{"formula": "In4GaP3As2", "sg": "Imm2", "case": "+1% biaxial strain in the (001) plane", "xc": "DFT-HSE06", "longest center-to-vertex distance in the Ga coordination polyhedron [angstrom]": 2.465, "strain component in the direction normal to (001) [%]": -1.395}